Calculated properties

r²SCAN run on rhombohedral intermetallic CaY2Ir9 (R-3m, no. 166) finished: perceptual lightness L* = 84, CIELAB a* = 0.00, CIELAB b* = 4, chroma in the CIE L*a*b* colour space = 4
r²SCAN run on Zr6CoBi2 (P-62m) finished: perceptual lightness L* = 76, CIELAB a* = 1, CIELAB b* = 5, chroma in the CIE L*a*b* colour space = 5
r²SCAN run on tetragonal intermetallic CaLa2Rh4Sn3 (P-4m2, no. 115) finished: perceptual lightness L* = 77, CIELAB a* = -2, CIELAB b* = 1, chroma in the CIE L*a*b* colour space = 2
r²SCAN run on cubic Pr21Fe8C12Bi7 (Fm-3m, no. 225) finished: perceptual lightness L* = 69, CIELAB a* = 1, CIELAB b* = -5, chroma in the CIE L*a*b* colour space = 5
r²SCAN run on VRuRhIr (Pmmm) finished: perceptual lightness L* = 88, CIELAB a* = -1, CIELAB b* = -2, chroma in the CIE L*a*b* colour space = 3
r²SCAN run on LaGaSi2 (P-3m1) finished: perceptual lightness L* = 74, CIELAB a* = 4, CIELAB b* = -3, chroma in the CIE L*a*b* colour space = 5
r²SCAN run on tetragonal intermetallic Sr2Mg4InSn3 (P-4m2, no. 115) finished: perceptual lightness L* = 75, CIELAB a* = -3, CIELAB b* = -7, chroma in the CIE L*a*b* colour space = 8
r²SCAN run on Cu2MnIn (Fm-3m) finished: perceptual lightness L* = 71, CIELAB a* = 25, CIELAB b* = 7, chroma in the CIE L*a*b* colour space = 26
r²SCAN+rVV10 run on tetragonal Hf3Te2 (hafnium telluride) (I4/mmm, no. 139) finished: perceptual lightness L* = 67, CIELAB a* = -2, CIELAB b* = -3, chroma in the CIE L*a*b* colour space = 4
r²SCAN run on ScZrCo4 (F-43m) finished: perceptual lightness L* = 82, CIELAB a* = 0.00, CIELAB b* = 1, chroma in the CIE L*a*b* colour space = 1
r²SCAN run on monoclinic Nb6C5O (C2/m, no. 12) finished: perceptual lightness L* = 81, CIELAB a* = -1, CIELAB b* = 14, chroma in the CIE L*a*b* colour space = 14
r²SCAN run on La2RuAgGa (P21/m) finished: perceptual lightness L* = 80, CIELAB a* = 1, CIELAB b* = 2, chroma in the CIE L*a*b* colour space = 3